[r2SCAN+U] CoCuNa2F6 (P21/c): site moments (Cu) = -0.76 μB, site moments (Co) = 2.59 μB
[r2SCAN] URbBS4 (P21/m): site moments (U) = 1.92 μB